When Ni$_3$Pr$_7$ in No. 186 is calculated with r²SCAN (remark: 4f moments left out), the magnetic moment per formula unit is 0.00 μB.
We ran r²SCAN+rVV10 on Ga$_2$NiMg in No. 63 and found that its total spin moment is 0.00 μB per formula unit.
When Ce5O4N in I4/m is calculated with r²SCAN, the net moment per formula unit is 0.00 μB.
When PdF$_4$ (palladium tetrafluoride) in No. 148 is calculated with r²SCAN, the magnetic moment is 0.00 μB/formula unit.
We ran r²SCAN+rVV10 on RhNaTe$_2$ in No. 164 and found that its magnetic moment is 0.00 μB/formula unit.
When Ir$_2$MnGe in No. 225 is calculated with vdW-DF2 (remark: another spin order may be lower), the total spin moment is 4.90 μB per formula unit.
We ran r²SCAN on Zn$_3$SrO$_4$ in No. 31 and found that its total spin moment per formula unit is 0.00 μB.
When Li3Bi5(PO4)6 in R3 is calculated with HSE06, the total magnetic moment is 0.00 μB/formula unit.